Computed values

With r²SCAN + spin-orbit coupling, we obtain for Ag₂GaAlSe₄ (I4̄, tetragonal) a Seebeck coefficient at zero doping and 900 K with 1/τ(E) ∝ DOS(E) of -704 μV K⁻¹.
With r²SCAN-L, we obtain for Pt₂Te (P6₃/mmc, hexagonal) an atomic volume of 20.0 Å³ per atom.
With r²SCAN+rVV10, we obtain for BaO(100) (Fm3̄m) covered by Li₂S(110) (Fm3̄m) a W_sep of 0.696 J m⁻², a minimum distance across the interface d_min of 1.93 angstrom and an interface dipole of 2.16 eV.
With AM05, we obtain for CrGa (Pm-3m) (-1.6% uniaxial strain along [111]) a mean density of states in a window of roughly ±0.4 eV centred on EF of 0.978 states/eV per atom and a maximum atom-resolved spin moment of 2.800 μ_B.
With r²SCAN+rVV10 with HSE06 band edges, we obtain for N substituting for S in ordered MoSe₀.₅S₁.₅ (P3m1, trigonal) (Wyckoff position 1b at (1/3, 2/3, 0.88)) an acceptor ionization energy (−/0) of 0.16 eV and a (−/0) CTL below the CBM of 1.01 eV.
Calculations on Sn₅Si₂C (P3m1, trigonal) (at p = 8 GPa) with r2SCAN meta-GGA yield a lowest Γ-point phonon frequency excluding acoustic modes (imaginary reported as negative) of 25.11 cm^-1.
With r²SCAN+rVV10, we obtain for amorphous 40.8In₂O₃-36.6SnO₂-22.5WO₃ (mol%) (remark: a learned potential made the glass) a density d of 6.82 g/cm3.
With DFT-LDA, we obtain for InBN₂ (P4̄m2, tetragonal) an effective mass of electrons of 0.17 mₑ.